Formula  Space group  Functional  Remark  Result
Mg4NbO5  I4/m  GGA-PBEsol  -  volume of the conventional unit cell 196.6 Å³; number of atoms in the cell 20
CaBi4S7  C2/m  r2SCAN+rVV10  -  volume of the conventional unit cell 611.8 Å³; number of atoms in the cell 24
CsCr3OS3  Cmmm  r2SCAN meta-GGA  -  volume of the conventional unit cell 703.7 Å³; number of formula units Z 4; volume per atom 21.99 Å³
In2Al3As3Sb2  Imm2  AM05  -  volume of the conventional unit cell 549.6 Å³; number of formula units Z 2
MnPtO4  Cmmm  r2SCAN meta-GGA  -  volume of the conventional unit cell 120.4 Å³; number of formula units Z 2; volume per atom 10.03 Å³
PdBr2  C2/c  r2SCAN+rVV10  -  volume of the conventional unit cell (12 atoms) 321.6 Å³
Ni2GaSb  Pmn21  SevenNet-0 (machine-learned potential)  doubtful: it relaxed to a cell whose proportions differ from the given one's by over 8%  volume of the conventional unit cell 120.7 Å³; number of formula units Z 2
BeZnO2  I-42d  PET-OMAD-S (machine-learned potential)  -  volume of the conventional unit cell 143.6 Å³; number of atoms in the cell 16
Ba2Y2Te3SeH2  Fmmm  GGA-PBEsol  -  volume of the conventional unit cell 1158 Å³; number of formula units Z 4
tetragonal Mn2B  I4/mcm  revPBE  -  volume of the conventional unit cell 108.6 Å³; number of formula units Z 4; volume per atom 9.050 Å³
AuInSe2  P3m1  optB88-vdW  -  volume of the conventional unit cell (Z = 1) 116.2 Å³
PdNi  Pmmn  SevenNet-l3i5 (machine-learned potential)  -  volume of the conventional unit cell (Z = 2) 52.80 Å³
Zr3CN2  Immm  MACE-MPA-0 (machine-learned potential)  -  volume of the conventional unit cell (12 atoms) 149.5 Å³
Hf2Se  P-3m1  r2SCAN meta-GGA  -  volume of the conventional unit cell 62.91 Å³; number of atoms in the cell 3; volume per atom 20.97 Å³
fluorite-type CoSi2  Fm-3m  DFT-LDA  -  volume of the conventional unit cell 147.6 Å³; number of formula units Z 4
Ru4SiGe  Pmn2_1  r2SCAN meta-GGA  -  volume of the conventional unit cell 160.9 Å³; number of formula units Z 2